{"formula": "trigonal AlB2As3", "sg": "No. 156", "xc": "rSCAN", "volume [Å^3/atom]": 17}
{"formula": "Ca2NiTeO6", "sg": "P21/c", "xc": "r²SCAN+U", "formation energy from the elements [eV per atom]": -2.2}
{"formula": "Ge substituting for Si at the Sc3Si5(11-20)/Si(001) interface", "case": "sheet concentration of 1.12×10¹⁴ atoms/cm²", "xc": "r2SCAN", "remark": "an idealized interface; this method failed its lab check", "electron barrier height [eV]": 0.07, "hole barrier height [eV]": 0.70}
{"formula": "monoclinic InAu2Ca8", "sg": "No. 12", "xc": "r2SCAN", "orbital-resolved DOS at E_F for Ca 3d (eV⁻¹ per Ca atom)": 0.47, "orbital-resolved DOS at E_F for Au 5d (eV⁻¹ per Au atom)": 0.026, "orbital-resolved DOS at E_F for In 5s (eV⁻¹ per In atom)": 0.015, "orbital-resolved DOS at E_F for In 5p (eV⁻¹ per In atom)": 0.71}